DFT results

* TiNbRh6Tl4 (space group Cmmm): DFT-r2SCAN cell volume (24 atoms) 411.7 Å³
* NiAs-type PtSb (space group P63/mmc): PET-MAD-S 1.6 (machine-learned potential) cell volume (Z = 2) 83.65 Å³, volume per atom 20.91 Å³
* Ca2Co3F14Sr2 (space group P-62m): PBE+U cell volume 283.9 Å³, number of formula units Z 1, volume per atom 13.52 Å³
* Cu2O6Se2Tl (space group P-1): DFT-r2SCAN cell volume (11 atoms) 199.1 Å³, volume per atom 18.10 Å³
* Cs2HgS8Sn3 (space group P212121): r²SCAN+rVV10 cell volume 1685 Å³, number of formula units Z 4
* HfO8Ti2V (space group Cm): DFT-PBE cell volume 305.7 Å³, number of formula units Z 2
* VSe (space group Pnma): DFT-PBEsol cell volume 121.7 Å³, number of formula units Z 4, volume per atom 15.21 Å³
* BaCoH6Na (space group F-43m): PET-OMat-S (machine-learned potential) cell volume 445.8 Å³, number of formula units Z 4
* Pb2S3SeZn2 (space group R3m): DFT-PBEsol cell volume (hexagonal axes) 508.2 Å³, number of atoms in the cell 24
* Fe2Ni5Pt (space group Cmmm): PET-OMat-S (machine-learned potential) cell volume (16 atoms) 187.8 Å³
* samarium nickelate (SmNiO3) (space group Pm-3m): PET-OMat-S (machine-learned potential) cell volume (Z = 1) 54.63 Å³
* Hg9Al2Ge4F24 (space group P-1): r²SCAN+D4 cell volume 580.7 Å³, number of atoms in the cell 39
* AlCoInSe4 (space group I-4): SevenNet-0 (machine-learned potential) cell volume 364.3 Å³, number of formula units Z 2
* Cd3SbSe4I (space group P63mc): r²SCAN+D4 cell volume (18 atoms) 541.4 Å³
* zinc-blende gallium phosphide: GFN1-xTB (tight binding) cell volume (Z = 4) 180.2 Å³
* ferric selenite (Fe2(SeO3)3) (space group P63/m): HSEsol cell volume (28 atoms) 392.6 Å³
* Br6CsNaPu (space group P-31c): r²SCAN+rVV10 cell volume 736.4 Å³, number of atoms in the cell 18
* BaSbO3 (space group R-3): DFT-HSE06 cell volume (hexagonal axes) 455.1 Å³, number of atoms in the cell 30, volume per atom 15.17 Å³
* CuSn4 (space group Ccce): DFT-PBE cell volume 490.1 Å³, number of formula units Z 4
* Zr5SeS3 (space group Cm): MACE-MPA-0 (machine-learned potential) cell volume 376.9 Å³, number of atoms in the cell 18
* BiLaNa2S3Te (space group Pm): DFT (LDA) cell volume 203.9 Å³, number of formula units Z 1
* barium zincate (BaZnO2) (space group P3121): DFT-r2SCAN cell volume 201.8 Å³, number of formula units Z 3
* Ag2RbSSe3V (space group P1): DFT-r2SCAN cell volume (Z = 1) 244.5 Å³, volume per atom 30.56 Å³
* Ag5Au12Ga2 (space group C2/m): DFT-r2SCAN cell volume (Z = 2) 670.7 Å³